DFT results

crystal	symmetry	theory	result
C15H11BrO2S	P-1, #2	r2SCAN+rVV10	cell volume V (Z = 2) 628.8 Å³
Sn3Ni2Cu4Sb3	R32, #155	HSE06	cell volume V (hexagonal axes) 657.8 Å³; number of atoms in the cell 36
Mg2Dy5	I4/mmm, #139	r²SCAN	cell volume V (Z = 2) 409.6 Å³; volume per atom 29.26 Å³
Ni3Nb	R-3m, #166	SOGGA11	cell volume V (hexagonal axes) 466.7 Å³; number of formula units Z 9